Simulation summary

At the PBEsol+DMFT level, intermetallic Cr₇Ga in I4/mmm shows an electronic specific-heat coefficient γ of 15.512 mJ/(mol K²).
According to PBEsol+DMFT, intermetallic NbW₂(010) in Cmmm (13.5 Å film) has an electronic specific-heat coefficient γ of 4.971 mJ/(mol K²).
At the PBEsol+DMFT level, intermetallic Mg₃La₄Co₂(110) in P2/m (9.9 Å film) shows an electronic specific-heat coefficient γ of 19.521 mJ/(mol K²).
According to PBEsol+DMFT, ZrNbB₄ (zirconium niobium boride) in Pmmm (1 + 1 superlattice) has an electronic specific-heat coefficient γ of 3.912 mJ/(mol K²).
At the PBEsol+DMFT level, intermetallic WRuIrCo in Pmmm shows an electronic specific-heat coefficient γ of 5.100 mJ/(mol K²).
At the PBEsol+DMFT level, intermetallic Zr₂NbIn in P4/mmm shows an electronic specific-heat coefficient γ of 9.196 mJ/(mol K²).
According to PBEsol+DMFT, B2 CoGa has an electronic specific-heat coefficient γ of 3.738 mJ/(mol K²).
At the PBEsol+DMFT level, FeAuSb₄ (iron gold antimonide) in P2/m (-1.5% biaxial strain in the (001) plane) shows an electronic specific-heat coefficient γ of 9.468 mJ/(mol K²).
At the PBEsol+DMFT level, the (11-20) face of NaRhSe₂ (sodium rhodium selenide) in R-3m (3.8 Å film) shows an electronic specific-heat coefficient γ of 9.468 mJ/(mol K²).
At the PBEsol+DMFT level, the (100) face of TaFeSi (tantalum iron silicide) in Pnma (9.2 Å film) (remark: doubtful: the result may owe much to the strain of another method's geometry) shows an electronic specific-heat coefficient γ of 12.438 mJ/(mol K²).
According to PBEsol+DMFT, a freestanding sheet of PtV₂S₆ (platinum vanadium sulfide) in C2/m (2 layers) has an electronic specific-heat coefficient γ of 4.752 mJ/(mol K²).
According to PBEsol+DMFT, Co₆MoPt₆Ti₂W in I-42m has an electronic specific-heat coefficient γ of 112.58 mJ/(mol K²).
According to PBEsol+DMFT, a (10-10) film of ScCoGe (about 11 Å thick (on the ordered crystal's own axes)) has an electronic specific-heat coefficient γ of 7.743 mJ/(mol K²).
According to PBEsol+DMFT, BaTiAs2 in P63/mmc has an electronic specific-heat coefficient γ of 2.288 mJ/(mol K²).
At the PBEsol+DMFT level, HfZrTiN3 in C2 shows an electronic specific-heat coefficient γ of 6.258 mJ/(mol K²).
According to PBEsol+DMFT, VPt in P4/mmm has an electronic specific-heat coefficient γ of 4.646 mJ/(mol K²).
According to PBEsol+DMFT, A15 AuV₃ has an electronic specific-heat coefficient γ of 38.468 mJ/(mol K²).
According to PBEsol+DMFT, YFe₂Ga₂C (yttrium iron gallium carbide) in P4/mmm has an electronic specific-heat coefficient γ of 18.552 mJ/(mol K²).
According to PBEsol+DMFT, intermetallic Ta₆Nb in C2/m has an electronic specific-heat coefficient γ of 22.806 mJ/(mol K²).
At the PBEsol+DMFT level, intermetallic CrFe₂Al(110) in P4/mmm (3.9 Å film) shows an electronic specific-heat coefficient γ of 38.276 mJ/(mol K²).
At the PBEsol+DMFT level, intermetallic CaNbIr₂Al in F222 shows an electronic specific-heat coefficient γ of 9.820 mJ/(mol K²).
According to PBEsol+DMFT, TiCoIrCu in P4222 has an electronic specific-heat coefficient γ of 13.564 mJ/(mol K²).
According to PBEsol+DMFT, TaMo₂B₂ (tantalum molybdenum boride) in P4/mbm (+2.4% biaxial strain in the (001) plane) has an electronic specific-heat coefficient γ of 7.835 mJ/(mol K²).
According to PBEsol+DMFT, intermetallic Ti₇In in Cmmm (at 3 GPa) has an electronic specific-heat coefficient γ of 33.064 mJ/(mol K²).